Within HSE06, Ag2SrF4 (C2/m) is found to have a calculated band-gap energy of 3.09 eV. Within HSE06, CaRh2GeSi (P4/nmm) is found to have a calculated band-gap energy of 0.00 eV.